Calculations on orthorhombic Ba4CoNbO8 (Cmmm) with HSE06 yield a calculated least direct gap of 3.15 eV.